1. Cs2UF6 [Immm, #71]: r²SCAN+U other spins edge below the valence band top 3.33 eV, other spins edge above the conduction band bottom 0.93 eV
2. Cs2NaUOF5 [I4mm, #107]: r²SCAN+U other spins edge below the valence band top 2.63 eV, other spins edge above the conduction band bottom 0.63 eV
3. Ag2VF6 [P2_1/c, #14]: r²SCAN+U other spins edge below the valence band top 0.34 eV, other spins edge above the conduction band bottom 0.77 eV
4. C22H36MnN6O12 [P-1, #2]: r²SCAN+rVV10 other spins edge below the valence band top 1.68 eV, other spins edge above the conduction band bottom 0.02 eV
5. SrPuO2(TeO3)2 [C2/m, #12]: r²SCAN+rVV10 other spins edge below the valence band top 0.38 eV, other spins edge above the conduction band bottom 0.44 eV
6. BaPr2CuO5 [P4/mbm, #127]: r²SCAN+U other spins edge below the valence band top 0.68 eV, other spins edge above the conduction band bottom 0.63 eV
7. Cs2Fe2Br7 [Cm, #8]: r²SCAN+U+rVV10 other spins edge below the valence band top 0.37 eV, other spins edge above the conduction band bottom 2.66 eV
8. C26H24CoN2O12 [P-1, #2]: r²SCAN+rVV10 other spins edge below the valence band top 0.34 eV, other spins edge above the conduction band bottom 0.11 eV
9. KGdSiTe4 [P2_1, #4]: r²SCAN+rVV10 other spins edge below the valence band top 0.02 eV, other spins edge above the conduction band bottom 0.18 eV
10. Cd2Fe3O8 [C2, #5]: r²SCAN+U other spins edge below the valence band top 0.02 eV, other spins edge above the conduction band bottom 1.01 eV
11. K4Pu3TiTe8 [R-3m, #166]: r²SCAN+rVV10 other spins edge below the valence band top 0.69 eV, other spins edge above the conduction band bottom 0.67 eV
12. LiV2F10·2H2O [P1, #1]: r²SCAN+U+rVV10 other spins edge below the valence band top 2.23 eV, other spins edge above the conduction band bottom 0.00 eV